{"formula": "2H-lead diiodide", "xc": "DFT (r2SCAN)", "electronic permittivity by r2SCAN": 5.72, "observed": "electronic permittivity 5.9 (along c, infrared reflectivity)"}
{"formula": "beryllium metaphosphate", "sg": "P6/mcc, no. 192", "xc": "DFT (r2SCAN)", "electronic permittivity by r2SCAN": 1.86}
{"formula": "Na2CdSiS4", "sg": "I-4, no. 82", "xc": "DFT (r2SCAN)", "electronic permittivity by r2SCAN": 3.98}
{"formula": "Sr2IrH5", "sg": "P4/nmm, no. 129", "xc": "DFT (r2SCAN)", "electronic permittivity by r2SCAN": 5.87}
{"formula": "Li5Hg2As3Se12", "sg": "I-4, no. 82", "xc": "DFT (r2SCAN)", "electronic permittivity by r2SCAN": 6.83}
{"formula": "tripotassium vanadate", "sg": "Pnma, no. 62", "xc": "DFT (r2SCAN)", "electronic permittivity by r2SCAN": 2.62}
{"formula": "CsLaSe2", "sg": "R-3m", "xc": "DFT (r2SCAN)", "electronic permittivity by r2SCAN": 4.83}
{"formula": "Sr2Mg3H10", "sg": "C2/m, no. 12", "xc": "DFT (r2SCAN)", "electronic permittivity by r2SCAN": 3.97}
{"formula": "K2AgBi", "sg": "Cmcm, no. 63", "xc": "DFT (r2SCAN)", "electronic permittivity by r2SCAN": 7.53}
{"formula": "K2LiBP2", "sg": "Immm, no. 71", "xc": "DFT (r2SCAN)", "electronic permittivity by r2SCAN": 4.76}
{"formula": "CsNaCdO2", "sg": "C2/m", "xc": "DFT (r2SCAN)", "electronic permittivity by r2SCAN": 3.72}
{"formula": "Cs2LiInF6", "sg": "Fm-3m", "xc": "DFT (r2SCAN)", "electronic permittivity by r2SCAN": 2.36}